Within r²SCAN, Al3Ga2N5 [#160] is found to have a volume of the conventional unit cell (hexagonal axes) of 324.5 Å³, a number of formula units Z of 3 and a volume per atom of 10.82 Å³.
Al6Rh6Si2Ge [#148] was studied in GGA-PBEsol, where its volume of the conventional unit cell (hexagonal axes, 45 atoms) equals 669.2 Å³ and its volume per atom equals 14.87 Å³.
CuLiCl2 [#156] was studied in GGA-PBE, where its volume of the conventional unit cell equals 81.62 Å³ and its number of atoms in the cell equals 4.
Cu2Se [#224] was studied in r²SCAN, where its volume of the conventional unit cell (Z = 2) equals 138.7 Å³.
Within EAM (force field), Cu8AgNiPt2 [#10] is found to have a volume of the conventional unit cell of 147.5 Å³, a number of atoms in the cell of 12 and a volume per atom of 12.30 Å³.
Pd [Fm-3m] was studied in GGA-PBE, where its volume of the conventional unit cell (4 atoms) equals 61.26 Å³.
Within PET-OMat-S (machine-learned potential), Si7C [P-43m] is found to have a volume of the conventional unit cell of 140.2 Å³, a number of atoms in the cell of 8 and a volume per atom of 17.52 Å³.
TiMg2O3 [#2] was studied in r²SCAN, where its volume of the conventional unit cell equals 353.5 Å³, its number of formula units Z equals 6 and its volume per atom equals 9.820 Å³.
Eu2H2ICl [#99] was studied in r²SCAN, where its volume of the conventional unit cell equals 132.8 Å³, its number of formula units Z equals 1 and its volume per atom equals 22.13 Å³.
VCrF4 [#12] was studied in r²SCAN+U, where its volume of the conventional unit cell equals 152.5 Å³ and its number of formula units Z equals 2.
TaNbRu5Pt [Pmm2] was studied in AM05, where its volume of the conventional unit cell equals 114.6 Å³ and its number of atoms in the cell equals 8.
Within r²SCAN, Ti2BO [#187] is found to have a volume of the conventional unit cell of 162.9 Å³ and a number of formula units Z of 4.
CsRb3As4H4 [P1] was studied in r²SCAN, where its volume of the conventional unit cell equals 326.2 Å³, its number of formula units Z equals 1 and its volume per atom equals 27.18 Å³.
Within PET-OMat-S+D3(BJ) (machine-learned potential), Ni3Ba2O8 [#12] is found to have a volume of the conventional unit cell of 350.1 Å³ and a number of atoms in the cell of 26.
monoclinic ZrO2 [#14] was studied in rigid-ion Morse (force field), where its volume of the conventional unit cell equals 141.6 Å³ and its number of formula units Z equals 4.
Sn2Si2CGe3 [#8] was studied in r²SCAN, where its volume of the conventional unit cell equals 343.6 Å³, its number of atoms in the cell equals 16 and its volume per atom equals 21.48 Å³.